Computed values

Q: What does DFT (r2SCAN) give for NaAlTe2 (space group I222)?
A: The formation energy is -0.8 eV/atom.

Task: estimate the DFT (r2SCAN) result for NaAgZn4Sc2O8 (space group P-3m1).
Answer: formation energy -2.2 eV/atom

Q: What does r2SCAN+rVV10 give for CsRb2AuO2 (space group No. 62)?
A: The formation energy is -1.2 eV/atom.

Q: What does hybrid DFT (HSE06) give for Ca2LuPd7P3 (space group No. 119)?
A: The formation energy is -1.1 eV/atom.

Q: What does TM give for SrAuBi (space group I41md) (remark: doubtful: it includes the strain energy of another functional's geometry)?
A: The formation energy is -0.6 eV/atom.

Q: What does rev-vdW-DF2 give for ZrTiSe2Te2 (space group No. 10)?
A: The formation energy is -1.1 eV/atom.

Task: estimate the r2SCAN+rVV10 result for Sc5Ge3 (space group No. 193).
Answer: formation energy -0.9 eV/atom

Task: estimate the DFT (PBEsol) result for RuRh3 (space group No. 139).
Answer: formation energy 0.0 eV/atom

Q: What does DFT (r2SCAN) give for KH2C10O8S4 (space group P-1)?
A: The formation energy is -0.6 eV/atom.

Q: What does DFT (r2SCAN) give for Fr3AmSb2O6 (space group No. 164)?
A: The formation energy is -1.9 eV/atom.

Experimentally, AgGaTe2 (I-42d) has a formation enthalpy of -140.2 kJ/mol.
Task: estimate the hybrid DFT (HSE06) result for AgGaTe2 (space group No. 122).
Answer: formation energy -0.4 eV/atom

Task: estimate the DFT (r2SCAN) result for Pt5Ga2 (space group No. 62).
Answer: formation energy -0.5 eV/atom

Task: estimate the DFT (r2SCAN) result for LaY3Sc4Pt8 (space group No. 139).
Answer: formation energy -1.3 eV/atom

Task: estimate the DFT (r2SCAN) result for La2Pd5Al3 (space group No. 72).
Answer: formation energy -0.9 eV/atom

Task: estimate the DFT (r2SCAN) result for Sc4Ag2ZnAl (space group No. 166).
Answer: formation energy -0.3 eV/atom

Q: What does DFT (r2SCAN) give for Ag2ScSn3Se6 (space group No. 12)?
A: The formation energy is -0.6 eV/atom.

Q: What does DFT (r2SCAN) give for Fe2NiPt6 (space group No. 69)?
A: The formation energy is -0.3 eV/atom.

Task: estimate the WC result for BaIrGe3 (space group No. 107) (remark: doubtful: it includes the strain energy of another functional's geometry).
Answer: formation energy -0.6 eV/atom

Q: What does DFT (PBEsol) give for La2Sn2O5Se2 (space group No. 139)?
A: The formation energy is -2.1 eV/atom.

Q: What does PET-OMat-S (machine-learned potential) give for CoNi2Cd3 (space group No. 123)?
A: The formation energy is 0.2 eV/atom.

Q: What does DFT (r2SCAN) give for FrTaF6 (space group No. 148)?
A: The formation energy is -3.5 eV/atom.

Task: estimate the DFT (r2SCAN) result for Ca2O(SO4) (space group C2/m).
Answer: formation energy -2.5 eV/atom

Q: What does hybrid DFT (HSE06) give for B7AlN4P4 (space group P3m1) (remark: doubtful: it includes the strain energy of another functional's geometry)?
A: The formation energy is -0.5 eV/atom.

Task: estimate the MACE-MPA-0 (machine-learned potential) result for HfZr3O (space group No. 221).
Answer: formation energy -1.1 eV/atom

Task: estimate the vdW-DF3-opt2 result for BaHgSe2 (space group Pmc21).
Answer: formation energy -1.2 eV/atom

Task: estimate the DFT (r2SCAN) result for SrPt3Si2 (space group No. 191).
Answer: formation energy -0.9 eV/atom

Q: What does r2SCAN+SOC give for MoWSi2C4 (space group No. 156)?
A: The formation energy is 0.1 eV/atom.

Task: estimate the r2SCANh result for Ag24NbP7Se32 (space group No. 8).
Answer: formation energy -0.2 eV/atom

Task: estimate the r2SCAN+rVV10 result for CoGaAl2 (space group No. 63).
Answer: formation energy -0.2 eV/atom

Q: What does PET-OMAD-S (machine-learned potential) give for Au5Pt (space group No. 123)?
A: The formation energy is 0.0 eV/atom.

Q: What does r2SCAN+rVV10 give for Sr3Rh2Sb3 (space group No. 63)?
A: The formation energy is -0.9 eV/atom.

Task: estimate the DFT (PBEsol) result for HoB2 (space group P6/mmm).
Answer: formation energy -0.7 eV/atom